Computed values

crystal	symmetry	theory	Curie temperature [K]	mean field temperature [K]	Curie Weiss temperature [K]	magnon bandwidth [meV]	spin wave stiffness [meV Å²]	exchange stiffness [pJ/m]
BaCuCO3F2	P63/m	r²SCAN+U	5.0	8.0	8.0	6.1	9.5	0.04
CrSbS	P213	r²SCAN	230	296	296	67	148	3.0
potassium vanadyl phosphate (KVO(PO4))	P212121	r²SCAN+U	3.1	4.8	4.8	4.8	7.9	0.03